According to LDA, K2InBiI6 (space group R3) has a conventional cell volume (hexagonal axes, 30 atoms) of 1276 Å³. According to r2SCAN+rVV10, Rb2LiSbS4 (space group Fddd) has a unit cell volume of 1882 Å³, a number of formula units Z of 8 and a volume per atom of 29.41 Å³.